First-principles data

We ran r2SCAN meta-GGA on LaMn6Al6 in Imm2 and found that its shear modulus of elasticity is 70.7 GPa, its E is 164 GPa, its transverse contraction ratio is 0.16, its density is 4.93 g/cm3, its bulk modulus −V(∂P/∂V) is 79.2 GPa and its universal anisotropy is 0.17.
We ran r²SCAN+rVV10 on C8H7FO3 in C2 and found that its electron effective mass along a is 0.70 m₀ and its electron effective mass along [010] is 1.0 m₀.